Calculated properties

* Sr<sub>5</sub>Cu<sub>3</sub> in I4/mcm, tetragonal: r2SCAN meta-GGA cell volume V (Z = 4) 1056 Å³
* SrSeCl in P2<sub>1</sub>/c, monoclinic: vdW-DF-cx cell volume V (Z = 4) 345.5 Å³, volume per atom 28.79 Å³
* Al<sub>2</sub>NP in P-4m2, tetragonal: r²SCAN+D3(BJ) cell volume V 116.2 Å³, number of atoms in the cell 8, volume per atom 14.53 Å³
* Fe in I4/mmm, tetragonal: WC cell volume V 20.78 Å³, number of atoms in the cell 2
* Sn<sub>3</sub>Bi<sub>2</sub> in Immm, orthorhombic: r²SCAN+rVV10 cell volume V 294.8 Å³, number of atoms in the cell 10
* Pt<sub>7</sub>Ge<sub>3</sub>Si in P-6m2, hexagonal: HSE06 hybrid DFT cell volume V (11 atoms) 173.7 Å³
* Sc<sub>2</sub>MnCo<sub>2</sub>Sn in P-3m1, trigonal: DFT (PBEsol) cell volume V 90.57 Å³, number of formula units Z 1
* Zr<sub>4</sub>GeCdC<sub>2</sub> in P-6m2, hexagonal: DFT (PBEsol) cell volume V 136.1 Å³, number of formula units Z 1, volume per atom 17.01 Å³